DFT results

SrCaBN2Cl (R3m)
functional: r2SCAN+U, at the ground state's structure
estimated energy of the trivalent cerium 5d state below the bottom of the conduction band: 0.59 eV

lanthanum fluorosulfide (LaSF) (No. 194)
functional: PBEsol, at the ground state's structure
estimated energy of the trivalent cerium 5d state below the bottom of the conduction band: 0.30 eV